Computed values

Crystal; Symmetry; Theory; Result
AgFe2Pt3; No. 123; DFT (r2SCAN); "ε″ (interband, 0.5 eV) 32; ε″ (interband, 0.75 eV) 26; ε″ (interband, 1 eV) 24; ε″ (interband, 1.25 eV) 27; ε″ (interband, 1.5 eV) 27; ε″ (interband, 2 eV) 25"
MgPt15Zn4; P4/mmm; DFT (r2SCAN); "ε″ (interband, 3 eV) 12; ε″ (interband, 5 eV) 4.7"